Calculated properties

At the r²SCAN level, BaTeI (Immm) shows a unit cell volume (12 atoms) of 537.8 Å³ and a volume per atom of 44.81 Å³.

According to r²SCAN, AlSiCN (P3m1) has a volume of the unit cell (Z = 1) of 41.54 Å³ and a volume per atom of 10.39 Å³.

According to GGA-PBEsol, FeIn2 (Fmmm) (remark: not the ground state) has a volume of the unit cell (24 atoms) of 445.6 Å³.

At the r²SCAN level, Al3ZrHf4C7 (P3m1) shows a volume of the unit cell of 183.6 Å³, a number of formula units Z of 1 and a volume per atom of 12.24 Å³.

At the r²SCAN level, Sc8N7 (Fm-3m) shows a conventional cell volume of 730.8 Å³ and a number of formula units Z of 4.

According to HISS, Ni5Ta (Cmmm) has a unit cell volume (12 atoms) of 136.0 Å³.

At the r2SCAN+U level, Fe2RbF7 (Pmc21) shows a volume of the conventional unit cell (20 atoms) of 289.8 Å³ and a volume per atom of 14.49 Å³.

According to r²SCAN, lithium thioantimonate (I-43m) has a unit cell volume (16 atoms) of 319.8 Å³.